Computed values

NaGaH4 (sodium tetrahydrogallate) [#40]
functional: r2SCAN
cell volume (Z = 4): 315.1 Å³

Cs4HgP2 [#166]
functional: PBE
cell volume (hexagonal axes, Z = 3): 973.8 Å³

Na2SO4 [Cmcm]
functional: HSE06
cell volume: 353.1 Å³
number of formula units Z: 4

LaLuP2 [#166]
functional: r2SCAN
cell volume (hexagonal axes, Z = 3): 292.5 Å³